DFT results

## nickel phosphorus triselenide (space group C2/m, monoclinic), 2D slab, layer count 2
rVV10 results
remark: not the ground state
cleavage energy: 0.39 J/m2